Computed values

cubic Ra2CrNbO6 [Fm-3m] | r2SCAN+U | nearest-neighbour Nb–O distance: 2.02 Å | nearest-neighbour Cr–O distance: 2.07 Å | nearest-neighbour Ra–O distance: 2.89 Å
monoclinic S5I2O18 [C2/c] | r2SCAN+rVV10 | energy above the hull (EAH): 0.0 meV/atom | cohesive energy per atom: 3.82 eV per atom | density: 3.32 g/cm³ | formation energy with SOC: -1.039 eV per atom